[r2SCAN meta-GGA] Nb6 Pt1 Sn1 in Pm-3: density ρ = 10.1 g cm⁻³
[HSE06 hybrid DFT] FrKNaSb in P-3m1: density ρ = 3.807 g cm⁻³, average distance from each atom to its closest neighbor = 3.536 Å, lattice parameter along the a axis = 5.659 Å, unit cell dimension c = 12.80 Å, mean distance d_avg of the 11 nearest atoms from the K site = 3.750 Å
[r2SCAN meta-GGA] Hf1 Rh31 in Pm-3m: density ρ = 12.58 g cm⁻³, energy above the lowest-energy combination of other phases = 22 meV per atom, E_coh = 5.53 eV atom⁻¹, N(E_F) = 1.24 per eV per atom
[r2SCAN meta-GGA] SrNiN in Pnma: density ρ = 5.11 g cm⁻³, energy above the lowest-energy combination of other phases = -36 meV per atom, E_coh = 4.40 eV atom⁻¹, N(E_F) = 0.07 per eV per atom